Simulation summary

According to DFT-r2SCAN, palladium titanium fluoride (PdTiF6) in No. 148 (300 K) has a median free path of the heat carriers of 22 nm, a median phonon group velocity (heat-carrying modes) of 2.9 km/s and a κ-weighted median phonon relaxation time of 7.4 ps. At the r2SCAN+rVV10 level, C2/m Gd3BiO3(20-1) on I4/mcm BaTe2(101) shows a W_sep of 1.61 J m⁻², a closest atomic contact across the interface of 2.89 Å and an interface dipole barrier of 0.243 eV. According to r2SCAN + spin-orbit coupling, holes in LiTaO3 in Cmcm has a S (300 K, doping 1e+18 cm⁻³) of 671 uV/K, a S (300 K, doping 1e+19 cm⁻³) of 473 uV/K, a S (300 K, doping 1e+20 cm⁻³) of 277 uV/K and a S (300 K, doping 1e+21 cm⁻³) of 109 uV/K. According to PBEsol+DMFT, barium ruthenium niobium oxide (Ba2RuNbO6) in No. 139 has a highest long-lived on-site d-electron moment in the paramagnetic (PM) phase of 0.840 Bohr magnetons and a highest instantaneous on-site magnetic moment of the d electrons of 1.404 Bohr magnetons.